DFT results

At the rev-vdW-DF2 level, InGa5Te3Se3 (space group Cm) ((001) in-plane biaxial strain of +1%) shows a hole mass (harmonic mean over directions) of 0.294 m_e.

According to DFT (PBEsol), Sc2InAl2GaN6 (space group Pm) (remark: doubtful) has a hole mass (harmonic mean over directions) of 0.566 m_e.